crystal & symmetry & functional & electron effective mass m$_{e}$* at 2° from a [m₀] & electron effective mass at 7° from the normal to the ac plane [m₀] \\
\hline
C$_{17}$H$_{23}$NO$_{4}$ & P1 & r2SCAN+rVV10 & 1.1 & 2.2 \\